Compound & Symmetry & Functional & Strain at ultimate tensile strength (UTS) [%] & [100] ideal tensile strength [GPa] \\
\hline
Si$_7$C & P$\bar{4}$3m, No. 215 & DFT-r2SCAN & 20 & 23.3 \\